Simulation summary

crystal  symmetry  method  VB1–VB2 splitting in the spin channel of the VBM [eV]
CaTiIrO₆  P3̄1c, no. 163  DFT (r2SCAN)  0.00